Ta₂Mo₂C₃ (010) in C2/m, 6.2 Å thick film by DFT-PBEsol => work function φ 4.00 eV